First-principles data

Zn2Au4AgMg in R-3m, rhombohedral by r2SCAN -> reflectance (450 nm) 77 %, reflectance (550 nm) 69 %, reflectance (633 nm) 77 %, reflectance (650 nm) 79 %
ZnCu4Pd in C2/m, monoclinic by r2SCAN -> mean interband ε2 from 800 to 2500 nm 29
Ca3GeTe4 in Pmn21, orthorhombic by r2SCAN+rVV10 -> mean electron effective mass 0.31 m_e
La5Sb4P in I4/mmm by r2SCAN+rVV10 -> nearest neighbours (La–P) 3.03 Å, nearest neighbours (La–Sb) 3.18 Å
a-Si27Te73 by r2SCAN+rVV10 (remark: a learned potential made the glass) -> density 4.573 g/cm³, Young's modulus 15.641 GPa, mean coordination 2.577, mean bond length 2.579 Å, formation energy 0.032 eV/atom
RuHoGe in Pnma, orthorhombic by r2SCAN -> quadrupole coupling size (Ge) 27.5 MHz, highest NQR line (Ge) 4.58 MHz
BaCaZnTe3 in Cmcm, holes by HSE06 + SOC -> Seebeck coefficient at 600 K (doping 1e+18 per cm³) 551 μV/K, Seebeck coefficient at 600 K (doping 1e+19 per cm³) 357 μV/K, Seebeck coefficient at 600 K (doping 1e+20 per cm³) 185 μV/K, Seebeck coefficient at 600 K (doping 1e+21 per cm³) 57 μV/K
IrAcLiO5 in C2/c, monoclinic by r2SCAN -> hole mass (at 7° from the normal to the bc plane) 1.6 m_e, hole mass (along b) 2.4 m_e, hole mass (at 7° from c) 6.0 m_e
bixbyite Sc2O3 in Ia-3, cubic, vacancy-mediated Ga diffusion on the Sc sublattice, triply negative by r2SCAN -> migration barrier (in all three dimensions) 2.19 eV, top of the highest hop in which the guest moves 1.68 eV
ZnPdEu2 in Pmc21, orthorhombic by r2SCAN -> mean Bader basin volume (Eu) 23.9 Å³, mean Bader basin volume (Pd) 31.2 Å³, mean Bader basin volume (Zn) 26.2 Å³
amorphous Si69H20N11 at 2.355 g/cm³ by r2SCAN+rVV10 (remark: a learned potential made the glass) -> Young's modulus 113.796 GPa, mean coordination 3.864, mean bond length 2.205 Å, formation energy 0.010 eV/atom, pressure 3.523 GPa
Sr6YScB6O18 in R-3, rhombohedral by r2SCAN -> rms displacement at 298 K (Sr, c) 0.085 Å, rms displacement at 298 K (Sr, perpendicular to c) 0.088 Å, rms displacement at 298 K (Y, c) 0.069 Å, rms displacement at 298 K (Y, perpendicular to c) 0.075 Å, rms displacement at 298 K (Sc, c) 0.066 Å, rms displacement at 298 K (Sc, perpendicular to c) 0.072 Å
Sn2Zn2SbP3 in C2, monoclinic by r2SCAN+rVV10 -> electron mass (at 20° from a) 0.087 m_e, electron mass (along b) 0.10 m_e, electron mass (at 20° from the normal to the ab plane) 0.12 m_e
film of cubic PtAl (100) on orthorhombic InPO4 (011) by r2SCAN+rVV10 -> shortest distance across 1.79 Å, interface dipole -1.33 eV
Mg3ZnO4 in Pm-3m, electrons by r2SCAN + SOC -> Seebeck coefficient at 600 K (doping 1e+18 per cm³) -430 μV/K, Seebeck coefficient at 600 K (doping 1e+19 per cm³) -238 μV/K, Seebeck coefficient at 600 K (doping 1e+20 per cm³) -84 μV/K
Zn2HgCdSe4 in P-42m, tetragonal by PET-OMat-S+D3(BJ) (machine-learned potential) -> shear modulus (Hill average) 19.54 GPa, Young's modulus (Hill average) 52.40 GPa, elastic constant C11 68.87 GPa, elastic constant C12 46.45 GPa, elastic constant C13 47.64 GPa, elastic constant C33 72.93 GPa